Computed values

formula, symmetry, case, functional, result
InWV2, P4/mmm, -, PBEsol+DMFT, electronic heat capacity coefficient γ 12.664 mJ/(mol K²)
KNaLaNbO5, P4/nmm, -, r²SCAN, vibrational entropy (50 K) 18.9 J/(mol K); vibrational entropy (100 K) 63.9 J/(mol K); vibrational entropy (200 K) 149.4 J/(mol K); vibrational entropy (298 K) 216.9 J/(mol K); vibrational entropy (600 K) 356.4 J/(mol K); vibrational entropy (1000 K) 467.1 J/(mol K)
Ga2Zn2YLa2, R-3m, -, r²SCAN, energy above hull 92 meV/atom; cohesive energy 3.44 eV/atom; states at Fermi level 0.71 per eV per atom; unenhanced Sommerfeld coefficient 11.69 mJ/(mol K²); density 6.69 g/cm³
YCoSn2, Cmcm, -, r²SCAN, energy above hull 77 meV/atom; cohesive energy 4.24 eV/atom; states at Fermi level 0.40 per eV per atom; unenhanced Sommerfeld coefficient 3.80 mJ/(mol K²); density 7.72 g/cm³; formation energy with spin-orbit coupling -0.402 eV/atom
FrIrGe, P4/nmm, -, r2SCAN+rVV10, energy above hull 0.0 meV/atom; states at Fermi level 0.19 per eV per atom; unenhanced Sommerfeld coefficient 1.38 mJ/(mol K²); density 9.66 g/cm³; formation energy with spin-orbit coupling -0.278 eV/atom
Mn2As, P4/nmm, -, r²SCAN, energy above hull 0.0 meV/atom; cohesive energy 3.47 eV/atom; states at Fermi level 0.42 per eV per atom; unenhanced Sommerfeld coefficient 2.97 mJ/(mol K²); density 6.52 g/cm³
Al2FeB2, P4/mbm, -, r²SCAN, isochoric heat capacity (50 K) 4.0 J/(mol K); isochoric heat capacity (100 K) 25.5 J/(mol K); isochoric heat capacity (200 K) 67.0 J/(mol K); isochoric heat capacity (298 K) 90.0 J/(mol K); isochoric heat capacity (600 K) 114.0 J/(mol K); isochoric heat capacity (1000 K) 120.5 J/(mol K)
Pd2YGe2, I4/mmm, -, r²SCAN, energy above hull 0.0 meV/atom; cohesive energy 4.85 eV/atom; states at Fermi level 0.47 per eV per atom; unenhanced Sommerfeld coefficient 5.50 mJ/(mol K²); density 8.16 g/cm³
Al5Pt2Ti, P2/m, -, PBEsol+DMFT, electronic heat capacity coefficient γ 12.296 mJ/(mol K²)
AlGaCu2Y, Imm2, -, r²SCAN, energy above hull 74 meV/atom; cohesive energy 4.10 eV/atom; states at Fermi level 0.48 per eV per atom; unenhanced Sommerfeld coefficient 5.70 mJ/(mol K²); density 6.11 g/cm³
AlMoO9P2, P4/ncc, -, r2SCAN+U, isochoric heat capacity (50 K) 35 J/(mol K); isochoric heat capacity (100 K) 83 J/(mol K); isochoric heat capacity (200 K) 156 J/(mol K); isochoric heat capacity (298 K) 204 J/(mol K); isochoric heat capacity (600 K) 276 J/(mol K); isochoric heat capacity (1000 K) 304 J/(mol K)
Co2CuIn, P4/mmm, -, PBEsol+DMFT, electronic heat capacity coefficient γ 75.12 mJ/(mol K²)
Ru2CaP2, I4/mmm, -, r²SCAN, energy above hull 0.0 meV/atom; cohesive energy 5.32 eV/atom; states at Fermi level 0.25 per eV per atom; unenhanced Sommerfeld coefficient 2.95 mJ/(mol K²); density 6.24 g/cm³
SnCoCa, P4/nmm, -, PBEsol+DMFT, electronic heat capacity coefficient γ 23.319 mJ/(mol K²)
Al3Au2Sr2, C2/m, -, r²SCAN, energy above hull 66 meV/atom; cohesive energy 3.59 eV/atom; states at Fermi level 0.48 per eV per atom; unenhanced Sommerfeld coefficient 7.91 mJ/(mol K²); density 6.60 g/cm³; formation energy with spin-orbit coupling -0.586 eV/atom
Bi2La4SbSe, P2/m, -, r2SCAN+rVV10, energy above hull 10 meV/atom; cohesive energy 5.03 eV/atom; states at Fermi level 0.31 per eV per atom; unenhanced Sommerfeld coefficient 5.84 mJ/(mol K²); density 7.19 g/cm³; formation energy with spin-orbit coupling -1.590 eV/atom
BaAg6As2, P4/mmm, -, r²SCAN, energy above hull 24 meV/atom; cohesive energy 3.08 eV/atom; states at Fermi level 0.26 per eV per atom; unenhanced Sommerfeld coefficient 5.40 mJ/(mol K²); density 8.19 g/cm³
Sr2Au2BiP, P-6m2, -, r2SCAN+rVV10, energy above hull 84 meV/atom; cohesive energy 3.79 eV/atom; states at Fermi level 0.05 per eV per atom; unenhanced Sommerfeld coefficient 0.66 mJ/(mol K²); density 8.52 g/cm³; formation energy with spin-orbit coupling -0.842 eV/atom
AlSc2Mg, Fm-3m, -, r²SCAN, lowest optical phonon at the zone centre (negative if imaginary) 217.8 cm⁻¹; mean linear thermal expansion coefficient at 300 K 11.75 10⁻⁶/K; mean Grüneisen parameter at 300 K 1.294; heat capacity at constant pressure at 300 K 94.32 J/(mol K); entropy at 298.15 K 113.40 J/(mol K)
Ti2CO, -, "(110) film, around 8 Å in thickness", PBEsol+DMFT, electronic heat capacity coefficient γ 4.972 mJ/(mol K²)
Rh2CuSn2, Pmma, -, r²SCAN, energy above hull 31 meV/atom; cohesive energy 4.62 eV/atom; states at Fermi level 0.44 per eV per atom; unenhanced Sommerfeld coefficient 5.25 mJ/(mol K²); density 9.82 g/cm³; formation energy with spin-orbit coupling -0.355 eV/atom
V2S5, C2/c, on the lattice of Ta2S5, PBEsol+DMFT, electronic heat capacity coefficient γ 2.709 mJ/(mol K²)
Li2NiRh2O6, C2/m, -, r2SCAN+U, energy above hull 60 meV/atom; states at Fermi level 0.29 per eV per atom; unenhanced Sommerfeld coefficient 7.6 mJ/(mol K²); density 5.67 g/cm³
Mg2La4Ca, R-3m, -, r²SCAN, energy above hull 46 meV/atom; cohesive energy 3.07 eV/atom; states at Fermi level 1.15 per eV per atom; unenhanced Sommerfeld coefficient 18.90 mJ/(mol K²); density 4.40 g/cm³